CoNiAgAl3 (P4mm); HSE; calculated energy gap: 0.00 eV
tetragonal Co2CrS4 (P-42m); BEEF-vdW (remark: doubtful: it relaxed to a cell whose proportions differ from the given one's by over 8%); calculated energy gap: 0.00 eV
monoclinic W5Mo3 (Pm); HSEsol; calculated energy gap: 0.00 eV
La6MgNi2 (Immm); r²SCAN; calculated energy gap: 0.00 eV